Q: What does PBEsol give for Ca4Cu4SbAs3 in I4mm?
A: The volume of the conventional unit cell is 472.8 Å³ and the number of formula units Z is 2.

Task: estimate the HSE06+D3 result for C2H5F6N2Bi in P2_1/c.
Answer: volume of the conventional unit cell (64 atoms) 764.5 Å³

Q: What does LDA give for Mg2Sn2P3As in C2?
A: The volume of the conventional unit cell is 404.1 Å³ and the number of formula units Z is 2.

Q: What does PBEsol give for AlBN2 in P3m1?
A: The volume of the conventional unit cell is 32.81 Å³ and the number of formula units Z is 1.

Q: What does PET-OMat-S (machine-learned potential) give for Ba2FeNbO6 in Amm2?
A: The volume of the conventional unit cell is 280.8 Å³ and the number of formula units Z is 2.

Q: What does HISS give for KAlO2 in Pna2_1?
A: The volume of the conventional unit cell (Z = 4) is 231.0 Å³.

Task: estimate the PBEsol result for InAlO3 in Cm.
Answer: volume of the conventional unit cell 227.6 Å³ and number of atoms in the cell 20

Q: What does optB88-vdW give for WC-type RuB?
A: The volume of the conventional unit cell (2 atoms) is 20.48 Å³.